DFT results

[DFT (r2SCAN)] B2GaLi3O6 (P-1, no. 2): frequency of the most intense IR-active phonon = 1181 cm-1, intensity of the strongest infrared line = 1622 km/mol, total integrated IR intensity = 7886 km/mol, max. polar LO freq. = 1477 cm-1
[DFT (r2SCAN)] HfO6SnSr2 (P2_1/c, no. 14): frequency of the most intense IR-active phonon = 592 cm-1, intensity of the strongest infrared line = 1073 km/mol, total integrated IR intensity = 8930 km/mol, max. polar LO freq. = 727 cm-1
[DFT (r2SCAN)] Ca2Hf3S8 (C2/m, no. 12): frequency of the most intense IR-active phonon = 171 cm-1, intensity of the strongest infrared line = 2131 km/mol, total integrated IR intensity = 7613 km/mol, max. polar LO freq. = 368 cm-1
[r2SCAN+U and HSE06] F2MnO8P2V (P-1, no. 2): frequency of the most intense IR-active phonon = 860 cm-1, intensity of the strongest infrared line = 5142 km/mol, total integrated IR intensity = 21875 km/mol, max. polar LO freq. = 1219 cm-1
[DFT (r2SCAN)] Ag2F6Si (C2/m, no. 12): frequency of the most intense IR-active phonon = 716 cm-1, intensity of the strongest infrared line = 590 km/mol, total integrated IR intensity = 2401 km/mol, max. polar LO freq. = 794 cm-1
[DFT (r2SCAN)] demartinite (F6K2Si): frequency of the most intense IR-active phonon = 717 cm-1, intensity of the strongest infrared line = 1116 km/mol, total integrated IR intensity = 2253 km/mol, max. polar LO freq. = 802 cm-1
[DFT (r2SCAN)] orthorhombic AgCNS: frequency of the most intense IR-active phonon = 2162 cm-1, intensity of the strongest infrared line = 450 km/mol, total integrated IR intensity = 746 km/mol, max. polar LO freq. = 2179 cm-1
[DFT (r2SCAN)] phenacite-type Li2O4W: frequency of the most intense IR-active phonon = 834 cm-1, intensity of the strongest infrared line = 1257 km/mol, total integrated IR intensity = 3566 km/mol, max. polar LO freq. = 957 cm-1
[DFT (r2SCAN)] alpha-S3Sm2 (Pnma, no. 62): frequency of the most intense IR-active phonon = 204 cm-1, intensity of the strongest infrared line = 552 km/mol, total integrated IR intensity = 2636 km/mol, max. polar LO freq. = 336 cm-1
[r2SCAN+rVV10 and r2SCAN] Ba3Se2S (C2/c): frequency of the most intense IR-active phonon = 120 cm-1, intensity of the strongest infrared line = 262 km/mol, total integrated IR intensity = 1507 km/mol, max. polar LO freq. = 221 cm-1
[DFT (r2SCAN)] B2Na4O5 (C2/c, no. 15): frequency of the most intense IR-active phonon = 1094 cm-1, intensity of the strongest infrared line = 1476 km/mol, total integrated IR intensity = 5247 km/mol, max. polar LO freq. = 1447 cm-1
[r2SCAN+U and HSE06] CaAg2CoF6 (P21/c): frequency of the most intense IR-active phonon = 399 cm-1, intensity of the strongest infrared line = 335 km/mol, total integrated IR intensity = 2250 km/mol, max. polar LO freq. = 487 cm-1
[r2SCAN+U and HSE06] Ca2MnO4 (Cmce, no. 64): frequency of the most intense IR-active phonon = 412 cm-1, intensity of the strongest infrared line = 1717 km/mol, total integrated IR intensity = 8978 km/mol, max. polar LO freq. = 826 cm-1
[DFT (r2SCAN)] Al9BO19Si2 (Cm, no. 8): frequency of the most intense IR-active phonon = 758 cm-1, intensity of the strongest infrared line = 2050 km/mol, total integrated IR intensity = 24162 km/mol, max. polar LO freq. = 1391 cm-1
[DFT (r2SCAN)] CuGeHo3S7 (P6_3, no. 173): frequency of the most intense IR-active phonon = 241 cm-1, intensity of the strongest infrared line = 1576 km/mol, total integrated IR intensity = 4364 km/mol, max. polar LO freq. = 435 cm-1
[r2SCAN+U and HSE06] B2CrGaO6 (R-3, no. 148): frequency of the most intense IR-active phonon = 1239 cm-1, intensity of the strongest infrared line = 5429 km/mol, total integrated IR intensity = 9090 km/mol, max. polar LO freq. = 1412 cm-1